Within PBEsol, ThBi in R-3m, no. 166 (+2% axial strain along [0001] at fixed cross-section) is found to have a lowest ω_opt(Γ) (< 0 if imaginary) of 43.74 cm-1.

Within r2SCAN, CdZn5Se6 in P3m1, no. 156 (same cell size and shape as MgZn5Se6) is found to have a lowest ω_opt(Γ) (< 0 if imaginary) of 27.04 cm-1, a mean high-frequency relative permittivity of 6.333 and a directionally averaged long-wavelength refractive index of 2.517.